First-principles data

r²SCAN gives WNb5 (No. 12) an avg. NN distance at the Nb site (8 neighbors) of 2.841 angstrom.